Computed values

[r2SCAN+U] InGaCrF6 (space group C2): bulk modulus divided by modulus of rigidity = 2.88, longitudinal sound velocity = 3.51 km/s, transverse acoustic velocity = 1.71 km/s, mean acoustic wave velocity = 1.92 km/s, Debye temperature θD = 224 K, κL,min = 0.59 W m-1 K-1
[r2SCAN] AuCaSi (space group P-6m2) (remark: metallic, and in good metals electrons carry most of the heat): bulk modulus divided by modulus of rigidity = 2.11, longitudinal sound velocity = 4.09 km/s, transverse acoustic velocity = 2.20 km/s, mean acoustic wave velocity = 2.46 km/s, Debye temperature θD = 262 K, κL,min = 0.60 W m-1 K-1
[r2SCAN] Sr2Au6Si3 (space group P-62m) (remark: metallic, and in good metals electrons carry most of the heat): bulk modulus divided by modulus of rigidity = 3.10, longitudinal sound velocity = 3.37 km/s, transverse acoustic velocity = 1.60 km/s, mean acoustic wave velocity = 1.80 km/s, Debye temperature θD = 195 K, κL,min = 0.48 W m-1 K-1
[r2SCAN] Al4CoMn3 (space group P4/mmm) (remark: metallic, and in good metals electrons carry most of the heat): bulk modulus divided by modulus of rigidity = 1.14, longitudinal sound velocity = 6.47 km/s, transverse acoustic velocity = 4.11 km/s, mean acoustic wave velocity = 4.52 km/s, Debye temperature θD = 570 K, κL,min = 1.5 W m-1 K-1
[r2SCAN+U] MoO6ScW (space group P-31c): bulk modulus divided by modulus of rigidity = 1.92, longitudinal sound velocity = 6.85 km/s, transverse acoustic velocity = 3.80 km/s, mean acoustic wave velocity = 4.23 km/s, Debye temperature θD = 556 K, κL,min = 1.6 W m-1 K-1
[r2SCAN+rVV10] MgZrSb2 (space group P-3m1) (remark: metallic, and in good metals electrons carry most of the heat): bulk modulus divided by modulus of rigidity = 1.79, longitudinal sound velocity = 4.48 km/s, transverse acoustic velocity = 2.53 km/s, mean acoustic wave velocity = 2.81 km/s, Debye temperature θD = 285 K, κL,min = 0.62 W m-1 K-1